| Crystal | Symmetry | Theory | Result |
|---|---|---|---|
| Cs2F6LiV | #12 | r²SCAN+U | conduction-band density-of-states effective mass 18 m_0; effective conduction band density of states (300 K) 2e+21 per cm³; separation between the lowest conduction band and the next one of the same spin 2.11 eV; energy distance to the bottom of the conduction band of opposite spin 1.23 eV; effective hole mass 18 m_0; effective hole mass for density of states calculations 13 m_0 |
| GeSSe2Tl2 | #12 | r²SCAN+rVV10 | conduction-band density-of-states effective mass 1.1 m_0; effective conduction band density of states (300 K) 2.9e+19 per cm³; energy offset of the second conduction band from the first 0.35 eV; effective hole mass 0.70 m_0; effective hole mass for density of states calculations 2.1 m_0; valence-band effective DOS at 300 K 7.7e+19 per cm³ |